Computed values

Q: What does DFT (r2SCAN) give for InSnF₅ (Immm) (+1.5% biaxial strain in the (001) plane) (remark: doubtful: two programs disagree under PBEsol)?
A: The lattice constant b is 7.785 Å.